Simulation summary

Calculations on intermetallic Sr2Ag2Al in C2/m with DFT-r2SCAN yield a reflectance (450 nm) of 63 %, a reflectance (550 nm) of 59 %, a reflectance (633 nm) of 64 % and a reflectance (650 nm) of 65 %.

With DFT-r2SCAN, we obtain for intermetallic Ca2Zn3 in Immm a reflectance (450 nm) of 57 %, a reflectance (550 nm) of 67 %, a reflectance (633 nm) of 73 % and a reflectance (650 nm) of 74 %.

Calculations on NbV4N2 in C2/m with DFT-r2SCAN yield a reflectance (450 nm) of 57 %, a reflectance (550 nm) of 58 %, a reflectance (633 nm) of 59 % and a reflectance (650 nm) of 59 %.

Calculations on YPdSn2 in P4/nmm with DFT-r2SCAN yield a reflectance (450 nm) of 54 %, a reflectance (550 nm) of 55 %, a reflectance (633 nm) of 53 % and a reflectance (650 nm) of 53 %.

With DFT-r2SCAN, we obtain for intermetallic SrZn2InAl in I4mm a reflectance (450 nm) of 53 %, a reflectance (550 nm) of 58 %, a reflectance (633 nm) of 56 % and a reflectance (650 nm) of 54 %.

Calculations on Bi5Sb2O12 in C2/m with DFT-r2SCAN yield a reflectance (450 nm) of 17 %, a reflectance (550 nm) of 14 %, a reflectance (633 nm) of 15 % and a reflectance (650 nm) of 15 %.

With DFT-r2SCAN, we obtain for intermetallic SrPb in Cmcm a reflectance (450 nm) of 53 %, a reflectance (550 nm) of 49 %, a reflectance (633 nm) of 48 % and a reflectance (650 nm) of 47 %.

Calculations on yttrium gallium selenide (Y4GaSe3) in Pm-3m with DFT-r2SCAN yield a reflectance (450 nm) of 35 %, a reflectance (550 nm) of 30 %, a reflectance (633 nm) of 41 % and a reflectance (650 nm) of 43 %.